First-principles data

We ran r2SCAN+U on Sr₃Fe₂RuO₉ (P-3m1, trigonal) and found that its interband ε2 (3 eV) is 5.2 and its interband ε2 (5 eV) is 2.0.